Crystal  Symmetry  System  Theory  Isomer shift against a source in SmPd3 (Gd) [mm/s]  Quadrupole coupling (Gd) [mm/s]  Field gradient Vzz (Gd) [×10²¹ V/m²]  Field gradient's asymmetry (Gd)
GdPdSbO6  P312, No. 149  Gd-155 Moessbauer spectrometry  r2SCAN  0.53  -4.24  -9.63  0.00
TlGd2Cu3S5  Cmcm  155Gd Mössbauer spectrum  r2SCAN  0.53  -2.66  -6.05  0.46